When monoclinic Ba₃Zn₂In₂ (C2/m) is calculated with r²SCAN, the (ρλ)_max (worst transport axis) is 137 ×10⁻¹⁶ Ω m².

When monoclinic Ti₂PdCu₃ (C2/c) is calculated with r²SCAN, the (ρλ)_max (worst transport axis) is 13.3 ×10⁻¹⁶ Ω m².

When orthorhombic Sc₆Ir₅Cu (Cmmm) is calculated with r²SCAN, the (ρλ)_max (worst transport axis) is 20.9 ×10⁻¹⁶ Ω m².

We ran r²SCAN on trigonal BiHfIrO₆ (P3̄1c) and found that its (ρλ)_max (worst transport axis) is 76.8 ×10⁻¹⁶ Ω m² and its transport spin polarization Pt is -100 %.

We ran r²SCAN+rVV10 on AuSn5Te4 (I4/mmm) and found that its (ρλ)_max (worst transport axis) is 27.9 ×10⁻¹⁶ Ω m².

We ran r²SCAN on ThNi2H2 (P6/mmm) and found that its (ρλ)_max (worst transport axis) is 11.5 ×10⁻¹⁶ Ω m².

We ran r²SCAN on orthorhombic Sr₂PtSn₃ (Fmmm) and found that its (ρλ)_max (worst transport axis) is 50.2 ×10⁻¹⁶ Ω m².

When tetragonal BaPa₄O₁₀ (I4/mmm) is calculated with r²SCAN, the (ρλ)_max (worst transport axis) is 609 ×10⁻¹⁶ Ω m² and the transport spin polarization Pt is 57 %.